Computed values

| Crystal | Space group | Case | Method | Remark | Result |
|---|---|---|---|---|---|
| Sb4 Se3 | R-3m | -3% biaxial strain in the (0001) plane | rev-vdW-DF2 | - | strain-induced change in total energy 12.68 meV/atom; mean in-plane stress σ∥ (positive = tensile) -2.394 GPa |
| zircon-type LuVO4 | I41/amd | +1% uniaxial strain along [110] | DFT-r2SCAN | - | strain-induced change in total energy 0.323 meV/atom; axial stress under uniaxial loading (tensile positive) 0.819 GPa |
| ilmenite-type ZnTiO3 | - | +2.25% uniaxial strain along [0001], other dimensions held | DFT (LDA) | - | strain-induced change in total energy 4.035 meV/atom; axial stress under uniaxial loading (tensile positive) 6.074 GPa |
| Ga2 Si1 Te1 | I-42d | -2% uniaxial strain along [001] | DFT-PBEsol | - | strain-induced change in total energy 1.991 meV/atom; axial stress under uniaxial loading (tensile positive) -1.225 GPa |
| ordered Ba0.5Sr0.5O2 | Cmmm | -1% biaxial strain in the (100) plane | DFT-PBEsol | - | strain-induced change in total energy 1.953 meV/atom; mean in-plane stress σ∥ (positive = tensile) -1.831 GPa |
| Ca1 Ir1 O3 | P6322 | +1.5% biaxial strain in the (0001) plane | DFT (LDA) | doubtful | strain-induced change in total energy 3.394 meV/atom |
| Ba1 O6 Sr1 Ti1 Zr1 | F-43m | +1.5% uniaxial strain along [001] | rev-vdW-DF2 | - | strain-induced change in total energy 2.400 meV/atom; axial stress under uniaxial loading (tensile positive) 3.766 GPa |
| Mn1 Ni1 Rh1 Ta1 | I-4m2 | +1.5% uniaxial strain along [001] | PET-OMat-S (machine-learned potential) | - | strain-induced change in total energy 1.094 meV/atom; axial stress under uniaxial loading (tensile positive) 1.615 GPa |
| Hf3 O8 Sn1 | I-42m | +2.4% biaxial strain in the (001) plane | r²SCAN+D3(BJ)-ATM | - | strain-induced change in total energy 21.40 meV/atom; mean in-plane stress σ∥ (positive = tensile) 12.38 GPa |
| wurtzite CdS | P63mc | -0.75% uniaxial strain along [1-100] | Stillinger-Weber (force field) | - | strain-induced change in total energy 0.463 meV/atom; axial stress under uniaxial loading (tensile positive) -0.822 GPa |
| Pd1 Pt1 Si2 | P21/m | -3% biaxial strain in the (100) plane | MACE-MPA-0 (machine-learned potential) | - | strain-induced change in total energy 24.71 meV/atom; mean in-plane stress σ∥ (positive = tensile) -9.059 GPa |
| O4 Si1 Zn2 | I-42m | +1% uniaxial strain along [001] | DFT-PBEsol | - | strain-induced change in total energy 0.132 meV/atom; axial stress under uniaxial loading (tensile positive) 0.471 GPa |
| L1₂-ordered Pt3Ag | - | +0.5% uniaxial strain along [110] | EAM (force field) | - | strain-induced change in total energy 0.219 meV/atom; axial stress under uniaxial loading (tensile positive) 0.922 GPa |
| rhombohedral Sb | R-3m | +1.5% shear strain between [11-20] and [0001] | optB88-vdW | - | strain-induced change in total energy 0.595 meV/atom; tangential stress 0.413 GPa |
| Ag2 Hg1 S3 Se1 Sn1 | Cm | +1% uniaxial strain along [010] | AM05 | - | strain-induced change in total energy 0.329 meV/atom; axial stress under uniaxial loading (tensile positive) 0.434 GPa |
| Ge1 O8 Zr3 | I-42m | +2% biaxial strain in the (110) plane | rigid-ion Morse (force field) | - | strain-induced change in total energy 8.201 meV/atom; mean in-plane stress σ∥ (positive = tensile) 5.575 GPa |
| As3 Ga4 In3 Sb4 | R3m | +1.2% biaxial strain in the (0001) plane | MACE-MPA-0 (machine-learned potential) | - | strain-induced change in total energy 2.477 meV/atom; mean in-plane stress σ∥ (positive = tensile) 1.097 GPa |
| Cr2 Hf1 N5 Ti2 | R3m | +2.4% biaxial strain in the (0001) plane | PET-OMat-S (machine-learned potential) | - | strain-induced change in total energy 16.01 meV/atom; mean in-plane stress σ∥ (positive = tensile) 10.51 GPa |
| SrCdCu4O6 | Pmm2 | +1.2% biaxial strain in the (001) plane | MACE-MPA-0 (machine-learned potential) | - | strain-induced change in total energy 2.226 meV/atom; mean in-plane stress σ∥ (positive = tensile) 2.313 GPa |
| S1 Se3 Sn1 Zr1 | Cm | +0.8% biaxial strain in the (100) plane | HSE06+D3(BJ) | - | strain-induced change in total energy 1.285 meV/atom; mean in-plane stress σ∥ (positive = tensile) 1.054 GPa |
| K4 O6 S1 Se1 | P3m1 | -3% biaxial strain in the (0001) plane | PET-MAD-S 1.6 (machine-learned potential) | - | strain-induced change in total energy 7.012 meV/atom; mean in-plane stress σ∥ (positive = tensile) -2.071 GPa |
| K2NiF4-type Ba2SnO4 | - | +1.6% biaxial strain in the (001) plane | rigid-ion Morse (force field) | - | strain-induced change in total energy 5.278 meV/atom; mean in-plane stress σ∥ (positive = tensile) 3.113 GPa |
| Ag1 Bi1 Cu2 F8 | I-4 | -3.6% uniaxial strain along [110] | DFT-PBEsol | - | strain-induced change in total energy 4.988 meV/atom; axial stress under uniaxial loading (tensile positive) -2.408 GPa |
| C1 Co1 Cr1 Fe1 Y1 | Pmmm | -4.5% biaxial strain in the (001) plane | DFT (LDA) | doubtful | strain-induced change in total energy 71.74 meV/atom; mean in-plane stress σ∥ (positive = tensile) -22.80 GPa |